## interstitial Cu at the Al0.5Ga0.5As/GaAs(001) interface, 1.56×10¹⁴ per cm²
hybrid DFT (HSE06) results
energy of an interstitial in bulk GaAs relative to the main interface site: 0.21 eV
energy of an interstitial at the interface relative to the main interface site: 0.00 eV
energy of an interstitial in bulk Al0.5Ga0.5As relative to the main interface site: -0.01 eV

## F-43m gallium phosphide (110) on a P4/nmm bismuth oxyfluoride (001) substrate
r2SCAN+rVV10 results
work of separation: 0.593 J/m^2
shortest interatomic distance across the interface: 1.99 Å
interfacial dipole shift: 1.39 eV